[DFT (r2SCAN)] SrGaO2Cl (space group C2/m): volume of the conventional unit cell (Z = 4) = 356.2 Å³